First-principles data

crystal & symmetry & functional & volume of the conventional unit cell [Å³] & number of atoms in the cell \\
\hline
Cs2TaOBrF4 & I4mm & DFT (PBEsol) & 462.5 & 18 \\